Computed values

EAM (force field) predicts that hexagonal TaWMo$_2$Co$_{12}$ in P$\bar{6}$m2 has a unit-cell volume (16 atoms) of 194.6 Å³.
DFT (PBEsol) gives Mg2NiCu in Fm-3m a unit-cell volume (Z = 4) of 229.2 Å³.
MACE-MPA-0 (machine-learned potential) predicts that orthorhombic SnGeSi$_2$O$_8$ in Pmmm has a unit-cell volume of 115.4 Å³ and a number of formula units Z of 1.
PBEsol+D3(BJ) predicts that orthorhombic Ba$_2$Ge$_3$Sn in Pmm2 has a unit-cell volume of 167.0 Å³ and a number of atoms in the cell of 6.
DFT (PBEsol) gives GeSb2Se2Te2 in R-3m a unit-cell volume (hexagonal axes) of 546.5 Å³, a number of formula units Z of 3 and a volume per atom of 26.02 Å³.
PET-OMAD-S (machine-learned potential) predicts that hexagonal HfNbN$_2$ in P$\bar{6}$m2 has a unit-cell volume (Z = 1) of 43.54 Å³.
r2SCAN meta-GGA gives triclinic NaAg$_3$Ge$_2$S$_6$ in P1 a unit-cell volume (12 atoms) of 274.4 Å³.
r2SCAN meta-GGA predicts that rhombohedral AsGaCl$_6$ in R$\bar{3}$ has a unit-cell volume (hexagonal axes, Z = 3) of 541.4 Å³.
DFT (PBEsol) gives tetragonal AuGaTeSe in P4mm a unit-cell volume (8 atoms) of 174.0 Å³ and a volume per atom of 21.75 Å³.
DFT (PBEsol) gives Sc3Sn3Si2 in P-62m a unit-cell volume (Z = 1) of 163.9 Å³.
SevenNet-0 (machine-learned potential) predicts that θ-Al$_2$O$_3$ in C2/m has a unit-cell volume of 192.9 Å³, a number of formula units Z of 4 and a volume per atom of 9.645 Å³.
r2SCAN meta-GGA gives triclinic RbGaBr$_2$Cl in P$\bar{1}$ a unit-cell volume of 354.1 Å³ and a number of atoms in the cell of 10.
Tersoff (force field) predicts that trigonal SiC$_2$ in P$\bar{3}$m1 has a unit-cell volume (6 atoms) of 56.31 Å³.
r2SCAN meta-GGA gives AgF2 in Pna21 a unit-cell volume (12 atoms) of 169.4 Å³.
PET-MAD-S 1.6+D3(BJ) (machine-learned potential) gives monoclinic WMoS$_4$ in Cm a unit-cell volume (12 atoms) of 213.4 Å³.
vdW-DF2 gives orthorhombic HoAu$_3$ in Pmmn a unit-cell volume of 180.2 Å³ and a number of formula units Z of 2.
DFT (PBEsol) gives tetragonal TiGe in P4/mmm a unit-cell volume of 30.64 Å³, a number of atoms in the cell of 2 and a volume per atom of 15.32 Å³.
SevenNet-l3i5 (machine-learned potential) predicts that tetragonal CoPd$_3$ in P4/mmm has a unit-cell volume of 58.16 Å³ and a number of atoms in the cell of 4.
r2SCAN meta-GGA gives rhombohedral Mg$_2$HgZn$_2$S$_5$ in R3m a unit-cell volume (hexagonal axes) of 660.9 Å³ and a number of formula units Z of 3.
DFT (PBE) predicts that laffittite (AgHgAsS$_3$) has a unit-cell volume of 566.0 Å³ and a number of atoms in the cell of 24.
r2SCAN meta-GGA gives ThCr2Si2-type BaPd$_2$As$_2$ a unit-cell volume (10 atoms) of 212.8 Å³.
r2SCAN+rVV10 predicts that monoclinic ZnMn$_2$SiS$_5$ in C2 has a unit-cell volume of 753.8 Å³ and a number of atoms in the cell of 36.
r2SCAN meta-GGA gives trigonal CoAg$_3$Cu$_2$ in P3m1 a unit-cell volume of 86.89 Å³, a number of formula units Z of 1 and a volume per atom of 14.48 Å³.
HSE06 hybrid DFT gives tetragonal Pd$_2$AuCu$_3$ in P4/mmm a unit-cell volume (6 atoms) of 83.24 Å³.
vdW-DF3-opt2 gives La2Ge3Te5Se5 in Pmn21 a unit-cell volume (Z = 2) of 829.5 Å³.
r2SCAN meta-GGA gives ZrSi2PoO8 in I-4m2 a unit-cell volume of 280.1 Å³ and a number of atoms in the cell of 24.
DFT-LDA predicts that tetragonal Hg$_4$SeTe$_3$ in P$\bar{4}$m2 has a unit-cell volume (8 atoms) of 259.5 Å³.
DFT-LDA gives cubic NiGe in Pm$\bar{3}$m a unit-cell volume (Z = 1) of 24.39 Å³.
SevenNet-l3i5 (machine-learned potential) gives orthorhombic AlNbO$_4$ in Cmc2$_1$ a unit-cell volume (Z = 4) of 300.3 Å³.
r2SCAN meta-GGA gives cubic Li$_3$ScMg$_4$ in Im$\bar{3}$m a unit-cell volume of 351.8 Å³ and a number of formula units Z of 2.
r2SCAN meta-GGA predicts that rhombohedral ZnThN$_2$ in R$\bar{3}$m has a unit-cell volume (hexagonal axes) of 218.9 Å³, a number of formula units Z of 3 and a volume per atom of 18.24 Å³.
PET-MAD-S 1.6 (machine-learned potential) gives monoclinic Sc$_2$GaN$_3$ in Pm a unit-cell volume of 160.8 Å³ and a number of formula units Z of 2.